Within GGA-PBEsol, A15 Cr3Pt (Pm-3n) is found to have a unit cell volume of 98.39 Å³ and a number of formula units Z of 2. Within r²SCAN, O4ReRu (P-421m) is found to have a cell volume (Z = 2) of 128.0 Å³ and a volume per atom of 10.67 Å³.